Simulation summary

When orthorhombic zirconium titanium nitride Zr₃TiN₂ [Amm2] is calculated with HSE, the formation energy is -1.33 eV per atom.